Simulation summary

Within r2SCAN with spin-orbit coupling, Ag3TeS in P-1, no. 2 is found to have an inversion energy by r2SCAN (negative if inverted) of -0.19 eV.
Within r2SCAN with spin-orbit coupling, ordered Ge0.5Si0.5Se in P21/m, no. 11 is found to have an inversion energy by r2SCAN (negative if inverted) of -0.16 eV.